Calculated properties

r²SCAN+rVV10 run on Cs₅Bi₂Te₅ (C2/m, No. 12) finished: E_hull = 78 meV per atom, E_coh per atom = 2.67 eV atom⁻¹, DOS at the Fermi level = 0.07 per eV per atom, bare linear specific-heat coefficient γ_b = 2.2 mJ/(mol K²), calculated density = 4.97 g cm⁻³, formation energy per atom including spin-orbit coupling = -0.871 eV atom⁻¹
PBEsol+DMFT run on Co₂Al₂SiGe (P4mm, No. 99), 1 + 1 superlattice finished: electronic specific heat coefficient = 8.598 mJ/(mol K²)
r²SCAN run on BaIrSn₅ (P4/mmm, No. 123) finished: E_hull = 126 meV per atom, E_coh per atom = 3.94 eV atom⁻¹, DOS at the Fermi level = 0.28 per eV per atom, bare linear specific-heat coefficient γ_b = 4.62 mJ/(mol K²), calculated density = 8.37 g cm⁻³, formation energy per atom including spin-orbit coupling = -0.292 eV atom⁻¹
r²SCAN run on SrYAgIn (F4̄3m, No. 216) finished: E_hull = 86 meV per atom, E_coh per atom = 3.17 eV atom⁻¹, DOS at the Fermi level = 0.71 per eV per atom, bare linear specific-heat coefficient γ_b = 6.72 mJ/(mol K²), calculated density = 5.91 g cm⁻³